DFT results

| formula | space group | system | theory | remark | result |
|---|---|---|---|---|---|
| fairfieldite (Ca$_{2}$Mn(PO$_{4}$)$_{2}$·2H$_{2}$O) | - | - | r2SCAN+U | - | magnetic moment 0.00 μB/atom |
| Ba-Ag compound BaAg | Pnma, no. 62 | neutral $\mathrm{V_{Ag}}$, Ag-rich chemical potentials | r2SCAN meta-GGA | - | formation energy before relaxation 0.79 eV; variation of the total magnetic moment 0.0 μ_B |
| CuBSeS | I2$_{1}$2$_{1}$2$_{1}$, no. 24 | 1:1 superlattice | evGW0@PBEsol | - | calculated electronic band gap 2.30 eV |
| InGa6Sb7 | Cm | - | HSE06 hybrid DFT | - | calculated width of the largest electronic gap close to E$_{F}$ 0.444 eV; calculated energy of the lowest unoccupied state relative to the highest occupied state 0.444 eV |
| Mg-Ti-Rh compound MgTi$_{5}$Rh$_{6}$ | Immm, no. 71 | - | r2SCAN meta-GGA | - | λ at the reflectance dip 610 nm; reflectance R(λ$_{dip}$) 43 % |
| CsBeCl3 | C2/m | - | r2SCAN+rVV10 | - | B/G 2.16; longitudinal speed of sound 2.97 km s⁻¹; v$_{t}$ 1.59 km s⁻¹; v$_{m}$ 1.77 km s⁻¹; T$_{D}$ 175 K; amorphous limit of the lattice thermal conductivity 0.38 W m-1 K-1 |
| SrInAlTe$_{4}$ (strontium indium aluminum telluride) | P4/nbm, no. 125 | holes | r2SCAN + SOC | The undoped crystal's own electrons and holes change the coefficient by 10 μV/K or more up to 10¹⁸ per cm³ at 900 K, and the second set's often at heavier doping and lower temperature too. Those values hang on the gap, and on giving electrons and holes the same relaxation time. r2SCAN usually makes a gap too narrow. HSE06 gives these bands a gap of 1.27 eV | thermopower at 900 K for a doping level of 1e+18 cm⁻³ 539 μV K⁻¹; thermopower at 900 K for a doping level of 1e+19 cm⁻³ 496 μV K⁻¹; thermopower at 900 K for a doping level of 1e+20 cm⁻³ 301 μV K⁻¹; thermopower at 900 K for a doping level of 1e+21 cm⁻³ 114 μV K⁻¹ |
| Cs$_{2}$HgZn$_{2}$H$_{6}$ (cesium mercury zinc hydride) | P$\bar{1}$, no. 2 | - | r2SCAN meta-GGA | - | energy above hull (E$_{hull}$) 38 meV atom⁻¹; cohesive energy (E$_{coh}$) 1.90 eV atom⁻¹; volumetric mass density 4.13 g/cm3; SOC-corrected formation energy -0.181 eV atom⁻¹ |
| InGa$_{2}$Sb$_{3}$ (indium gallium antimonide) | Cc, no. 9 | at 600 kelvin | r2SCAN+rVV10 | - | median free path ℓ of the phonons that carry heat 150 nm; v$_{median}$ of heat-carrying phonons 2.2 km s⁻¹; median relaxation time τ of the heat carriers 70 ps |
| hexagonal zinc thioindate | P$\bar{3}$m1, no. 164 | - | r2SCAN + SOC | The undoped crystal's own electrons and holes change the coefficient by 10 μV/K or more up to 10¹⁹ per cm³ at 600 K and up to 10²⁰ at 900 K, and the second set's often at heavier doping and lower temperature too. Those values, of which some even have their sign reversed, hang on the gap, and on giving electrons and holes the same relaxation time. r2SCAN usually makes a gap too narrow. HSE06 gives these bands a gap of 1.00 eV | thermopower S (undoped, T = 300 K) -713 μV K⁻¹; thermopower S (undoped, T = 600 K) -350 μV K⁻¹; thermopower S (undoped, T = 900 K) -228 μV K⁻¹ |
| CdC$_{7}$H$_{2}$O$_{6}$·3H$_{2}$O | P1, no. 1 | - | r2SCAN meta-GGA | signs depend on the cell's orientation | second-order NLO tensor element d$_{33}$ 3.14 pm/V; second-order NLO tensor element d$_{22}$ -1.13 pm/V; second-order NLO tensor element d$_{13}$ 0.79 pm/V; second-order NLO tensor element d$_{23}$ -0.43 pm/V; second-order NLO tensor element d$_{11}$ 0.36 pm/V; second-order NLO tensor element d$_{32}$ -0.28 pm/V |
| La$_{4}$SbO$_{4}$I | P$\bar{1}$, no. 2 | - | r2SCAN+D4 | - | magnetic moment 0.00 μB/atom |
| IrSi$_{2}$ (iridium silicide) | I4/mcm, no. 140 | - | r2SCAN meta-GGA | - | frequency of the lowest Γ-point optical mode (negative values denote imaginary frequencies) 90.64 cm^-1 |
| BaPt2SnBi | P21/m | - | r2SCAN+rVV10 | - | unscreened plasma energy of the conduction electrons 3.71 eV; lowest unscreened intraband plasma energy over electric-field directions 2.27 eV; lowest-energy plasmon 11.65 eV; plasmonic quality factor −ε$_{1}$/ε$_{2}$ at 633 nm 0.28; solar absorptance at zero transmittance 42 %; visible transmittance T$_{vis}$ at a film thickness of 10 nm 34 % |
| CaGdNi2Al4 | Amm2 | - | r2SCAN meta-GGA | - | Ca 3d PDOS at E$_{F}$ (states/eV/Ca atom) 0.35; Gd 5d PDOS at E$_{F}$ (states/eV/Gd atom) 0.82; Gd 4f PDOS at E$_{F}$ (states/eV/Gd atom) 0.028; Ni 3d PDOS at E$_{F}$ (states/eV/Ni atom) 0.33; Al 3p PDOS at E$_{F}$ (states/eV/Al atom) 0.38 |
| Sr-Pd-Ga compound Sr$_{3}$Pd$_{3}$Ga$_{2}$ | Cmcm, no. 63 | - | r2SCAN meta-GGA | - | mean net atomic charge of Sr from Bader analysis 1.31 e; mean net atomic charge of Pd from Bader analysis -1.23 e; mean net atomic charge of Ga from Bader analysis -0.11 e |